Simulation summary

* NbFe8Al3 [P3m1]: r2SCAN EFG tensor eigenvalue V<sub>zz</sub> for Nb -1.10 ×10²¹ V/m², electric field gradient asymmetry η at the niobium nucleus 0.00, magnitude of the Nb quadrupole coupling constant 8.54 MHz, highest NQR transition frequency for Nb 1.42 MHz
* Al<sub>3</sub>MnTi<sub>4</sub> [P4/mmm, #123]: r2SCAN magnetic transition temperature from mean-field theory (MFT) 65 K, magnon band width 149 meV
* Ca<sub>6</sub>N<sub>3</sub>H<sub>2</sub>I [P-3m1, #164]: r2SCAN NN Ca–N separation 2.44 Å, NN Ca–H separation 2.68 Å, NN Ca–I separation 3.25 Å
* Ti<sub>2</sub>Si<sub>2</sub>O<sub>7</sub>(20-1) [C2/m, #12]: r²SCAN+rVV10 surface formation energy 1.25 J m-2
* Hf2Ni3PdAl2 [P-4m2]: r2SCAN ε″ (interband, 3 eV) 13, ε″ (interband, 5 eV) 13
* Ni<sub>5</sub>Pt<sub>5</sub>Co<sub>2</sub>Fe<sub>4</sub> [Amm2, #38], silver incorporated on the platinum sublattice (Ag<sub>Pt</sub>) (next to 2 Co, 4 Fe, 2 Ni and 4 Pt), 1 in 10: r²SCAN+rVV10 average DOS within approximately ±0.4 eV of the Fermi level 0.561 states/eV per atom, spin polarization ratio near the Fermi energy -44.73 %, net spin magnetization integrated over the cell 43.54 μB, maximum site-projected spin moment 3.337 μB
* LiKCsSb [R3m, #160]: SCAN+rVV10 (remark: doubtful) m<sub>h</sub>* (harmonic average over directions) 0.840 mₑ
* Ba4Bi2O [I4mm], N on O's site, in the growth that favours it most: r²SCAN+rVV10 with HSE06 band edges defect formation energy ΔH<sub>D</sub>,q (q = 0, E<sub>F</sub> = E<sub>V</sub>) 0.83 eV, defect formation energy ΔH<sub>D</sub>,q (q = -1, E<sub>F</sub> = E<sub>V</sub>) 0.84 eV
* Bi<sub>2</sub>Pd<sub>2</sub>ZrMg [I-42d, #122]: r2SCAN Bi 6p orbital occupancy per atom 3.9, occupied Bi 6p band center relative to the Fermi level -3.43 eV
* AlZr<sub>5</sub> [Cmmm, #65]: PBEsol lowest zone-center optical phonon frequency (negative if imaginary) 91.38 1/cm
* HfBa<sub>2</sub>Se<sub>2</sub>S<sub>2</sub> [I4/mmm, #139], chromium incorporated on the hafnium sublattice (Cr<sub>Hf</sub>): r²SCAN+rVV10 with HSE06 band edges (remark: further charges may be stable) spectral width of the emission at T = 300 K (e⁻ capture, initial q = 0) 0.28 eV
* Sn<sub>6</sub>NiMgSr<sub>2</sub> [P-3m1, #164]: r2SCAN abs. cross section per particle volume (small sphere in water, 400–700 nm) 14 μm²/μm³, abs. cross section per particle volume (small sphere in water, 700–1350 nm) 5.1 μm²/μm³
* ZnSr<sub>2</sub>SbP [P2<sub>1</sub>/m, #11]: r²SCAN+rVV10 modulus of elasticity in shear 21.6 GPa, Young modulus 54.6 GPa, negative ratio of transverse to axial strain 0.26, crystallographic density D<sub>x</sub> 4.40 g/cm3, inverse volume compressibility 37.2 GPa, universal elastic anisotropy (A<sub>U</sub>) 1.0
* V<sub>4</sub>Ga<sub>2</sub>O<sub>9</sub> [P-3c1, #165]: HSE06 computed smallest direct band-gap energy E<sub>g</sub>,dir 2.43 eV
* InZr<sub>4</sub>GeC<sub>2</sub> [P-6m2, #187]: r2SCAN abs. cross section per particle volume (small sphere in water, 400–700 nm) 16 μm²/μm³, abs. cross section per particle volume (small sphere in water, 700–1350 nm) 5.3 μm²/μm³
* Au<sub>3</sub>Cu<sub>2</sub>Pd<sub>4</sub> [C2/m, #12]: r2SCAN density of electronic states at ε<sub>F</sub> 0.40 per eV per atom
* B<sub>6</sub>AsN<sub>4</sub> [P3, #143]: r2SCAN net magnetic moment μ 0.00 Bohr magnetons per atom
* YLaBa<sub>2</sub>Se<sub>4</sub> [P2/m, #10]: r²SCAN+rVV10 volume 30.1 Å³ per atom
* Ba2ScGaS5 [Cmc21]: HSE06 ion-clamped dielectric constant 5.13, real part of the refractive index 2.26, birefringence 0.105, below-gap reflectance 0.150, optical polarizability 30.9 Å³ per formula unit
* TaTi<sub>3</sub> [Imm2, #44]: r2SCAN net magnetic moment μ 0.00 Bohr magnetons per atom
* Mg2TeSe [P4/mmm]: r2SCAN elastic stiffness constant C<sub>11</sub> 109 GPa, elastic stiffness constant C<sub>12</sub> 28.8 GPa, elastic stiffness constant C<sub>13</sub> 31.3 GPa, elastic stiffness constant C<sub>33</sub> 109 GPa, elastic stiffness constant C<sub>44</sub> 38.8 GPa, elastic stiffness constant C<sub>66</sub> 36.8 GPa
* MgCdSe2 [Pmc21], holes: HSE06 + spin-orbit coupling thermopower at 900 K for a doping level of 1e+18 cm⁻³ 704 μV K⁻¹, thermopower at 900 K for a doping level of 1e+19 cm⁻³ 506 μV K⁻¹, thermopower at 900 K for a doping level of 1e+20 cm⁻³ 311 μV K⁻¹, thermopower at 900 K for a doping level of 1e+21 cm⁻³ 138 μV K⁻¹
* MnCrSi<sub>4</sub> [P6<sub>2</sub>22, #180]: r2SCAN ΔE<sub>f</sub> -0.19 eV/atom
* Al2GaB2P5 [Cm], +4.5% uniaxial strain along [010]: HSE06 volume 17.0 Å³ per atom